Calculated properties

half-Heusler TaFeSb [F4̄3m] / r²SCAN / cell volume V (Z = 4): 207.1 Å³
CsPrS₂ [R3̄m] / PET-OMat-S (machine-learned potential) / cell volume V (hexagonal axes): 386.7 Å³ / number of atoms in the cell: 12
HfNbN₂ [P4/mmm] / SevenNet-l3i5 (machine-learned potential) / cell volume V: 45.33 Å³ / number of formula units Z: 1
WAl₅ [R32] / OFR2 / cell volume V (hexagonal axes, 18 atoms): 270.4 Å³
Mg2CoWO6 [R3] / r2SCAN+U / cell volume V (hexagonal axes, 30 atoms): 317.7 Å³ / volume per atom: 10.59 Å³
SrCaOsH₆ [F4̄3m] / GGA-PBE / cell volume V: 415.8 Å³ / number of formula units Z: 4
pyrite-type RhSe₂ / r2SCAN+D3 / cell volume V: 217.9 Å³ / number of atoms in the cell: 12 / volume per atom: 18.16 Å³
Al2VO5 [Cmcm] / r2SCAN+U / cell volume V: 321.3 Å³ / number of atoms in the cell: 32
Ba3SrPt3 [R-3] / r²SCAN / cell volume V (hexagonal axes, Z = 6): 1431 Å³ / volume per atom: 34.06 Å³
filled skutterudite LaFe₄P₁₂ / GGA-PBE / cell volume V (34 atoms): 479.4 Å³ / volume per atom: 14.10 Å³
Tl₃Ce₃ScS₈ [R3̄m] / r2SCAN+rVV10 / cell volume V (hexagonal axes): 1264 Å³ / number of atoms in the cell: 45
Mg₅ZnO₆ [Cmmm] / GGA-PBE / cell volume V (Z = 2): 234.4 Å³